r2SCAN+D3(BJ) run on cubic titanium monoselenide (Pm-3m, No. 221) finished: volume of the conventional unit cell (2 atoms) = 31.98 Å³
PBEsol run on trigonal AlInScN3 (P3m1, No. 156) finished: unit cell volume (6 atoms) = 64.25 Å³, volume per atom = 10.71 Å³
optPBE-vdW run on Co2CrS4 (P-42m) finished: unit-cell volume = 136.8 Å³, number of formula units Z = 1
MACE-MPA-0 (machine-learned potential) run on orthorhombic AlPt3CuTi (Amm2, No. 38) finished: volume of the conventional unit cell (Z = 2) = 178.4 Å³
r2SCAN run on monoclinic RuPd3Pt2Si3 (Pm, No. 6) finished: cell volume V = 130.2 Å³, number of atoms in the cell = 9
r2SCAN run on hexagonal Al3Zr2C4 (P63/mmc, No. 194) finished: unit cell volume = 215.8 Å³, number of atoms in the cell = 18
PET-OMAD-S (machine-learned potential) run on rhombohedral SrBaAsI (R3m, No. 160) finished: unit-cell volume (hexagonal axes, 12 atoms) = 449.3 Å³
PBEsol run on cubic uranium trisilicide (Pm-3m, No. 221) finished: unit cell volume = 63.28 Å³, number of formula units Z = 1
PET-OMat-S (machine-learned potential) run on rhombohedral ordered Sn0.5Ge0.25Si0.25 (R3m, No. 160) finished: volume of the unit cell (hexagonal axes, 12 atoms) = 348.1 Å³
PBEsol run on hexagonal AgCd (P-6m2, No. 187) finished: unit cell volume = 36.46 Å³, number of formula units Z = 1
LDA run on orthorhombic SnPb4S5 (Immm, No. 71) finished: conventional cell volume = 493.1 Å³, number of atoms in the cell = 20, volume per atom = 24.65 Å³
PET-OMAD-S (machine-learned potential) run on hexagonal PtLaP (P-6m2, No. 187) finished: cell volume V = 61.65 Å³, number of atoms in the cell = 3
r2SCAN+SOC run on anti-rutile dititanium nitride finished: cell volume (6 atoms) = 73.62 Å³
r2SCAN run on tetragonal GaFePd2 (I4/mmm, No. 139) finished: volume of the unit cell (Z = 2) = 113.0 Å³
LDA run on tetragonal CaBeO2 (I-42d, No. 122) finished: unit-cell volume = 155.9 Å³, number of atoms in the cell = 16
PBEsol run on cubic Ti2LiS4 (Fd-3m, No. 227) finished: cell volume V (Z = 8) = 1007 Å³
r2SCAN run on delafossite cuprous ferrite finished: cell volume V (hexagonal axes) = 135.8 Å³, number of atoms in the cell = 12, volume per atom = 11.32 Å³
MACE-MPA-0 (machine-learned potential) run on EuPtAl2 (R3m) finished: volume of the unit cell (hexagonal axes) = 266.1 Å³, number of atoms in the cell = 12
PET-OMat-S+D3(BJ) (machine-learned potential) run on cubic K3TeH (Pm-3m, No. 221) finished: volume of the unit cell = 146.1 Å³, number of atoms in the cell = 5, volume per atom = 29.21 Å³
r2SCAN run on trigonal Ta32HgCa7O88 (P312, No. 149) finished: volume of the conventional unit cell = 1649 Å³, number of atoms in the cell = 128, volume per atom = 12.88 Å³
r2SCAN run on tetragonal Rb2KF3 (I4/mmm, No. 139) finished: unit-cell volume (Z = 2) = 349.6 Å³, volume per atom = 29.13 Å³
rev-vdW-DF2 run on trigonal GST124 finished: unit cell volume (hexagonal axes) = 629.8 Å³, number of formula units Z = 3
PET-MAD-S 1.6 (machine-learned potential) run on triclinic ordered PdSe0.25S0.75 (P-1, No. 2) finished: volume of the conventional unit cell = 287.2 Å³, number of atoms in the cell = 16
AM05 run on tetragonal CsAuBr3 perovskite (I4/mmm) finished: conventional cell volume = 708.4 Å³, number of atoms in the cell = 20
MACE-MPA-0 (machine-learned potential) run on rhombohedral Pb2CdHg2Ni (R-3m, No. 166) finished: cell volume V (hexagonal axes, Z = 3) = 464.1 Å³, volume per atom = 25.78 Å³
r2SCAN run on hexagonal Sn3Zn3La2Ba (P63/mmc, No. 194) finished: unit-cell volume (18 atoms) = 505.4 Å³, volume per atom = 28.08 Å³
PET-OMat-S (machine-learned potential) run on cubic Zn2AuTi (F-43m, No. 216) finished: conventional cell volume (Z = 4) = 252.5 Å³, volume per atom = 15.78 Å³
r2SCAN+rVV10 run on (PH4)(HS) (P4/nmm) finished: volume of the conventional unit cell (14 atoms) = 153.2 Å³
r2SCAN run on orthorhombic Ga2NiMg (Cmcm, No. 63) finished: volume of the unit cell = 243.8 Å³, number of atoms in the cell = 16, volume per atom = 15.24 Å³
rev-vdW-DF2 run on AsN9 (R-3) finished: unit cell volume (hexagonal axes, Z = 6) = 885.7 Å³
r2SCAN+rVV10 run on monoclinic La3SbAsO (P21/m, No. 11) finished: unit-cell volume (Z = 2) = 358.2 Å³
r2SCAN run on triclinic Pt2Rh4Ta (P1, No. 1) finished: cell volume V = 204.8 Å³, number of atoms in the cell = 14